Calculated properties

Au<sub>2</sub>HgSnTeSe<sub>3</sub> [Cm]; r²SCAN; Au-site bond length averaged over the 4 nearest neighbours: 2.754 angstrom